DFT results

- amorphous Hf<sub>37</sub>O<sub>40.9</sub>N<sub>22</sub>: r²SCAN+rVV10 (remark: a learned potential made the glass) vibrational entropy at 300 K 2.50 k_B per atom, energy of zero-point motion 67.3 meV per atom